Calculated properties

formula & symmetry & method & result \\
\hline
Ni2AuCu & P4/mmm & EAM (force field) & unit cell volume 50.41 Å³; number of formula units Z 1 \\
FeTi₄ & I4/m & r2SCAN & conventional cell volume (Z = 2) 153.2 Å³ \\
Cu₃Ba₂O₆ & P2/m & r2SCAN & cell volume (Z = 4) 691.2 Å³ \\
VAlAs₂I₂ & Cm & PBE+D3(BJ) & unit-cell volume 312.0 Å³; number of atoms in the cell 12 \\
Ba2ZrTiSe6 & Fm-3m & PBEsol & unit cell volume (40 atoms) 1054 Å³ \\
InAl4P3Bi2 & R3m & PET-OMAD-S (machine-learned potential) & cell volume (hexagonal axes, 30 atoms) 765.5 Å³ \\
ReSc₂ & C2/m & r2SCAN & cell volume 1427 Å³; number of formula units Z 24; volume per atom 19.82 Å³ \\
Pt₂S₂SeTe & P3m1 & rVV10 & conventional cell volume 261.8 Å³; number of atoms in the cell 12 \\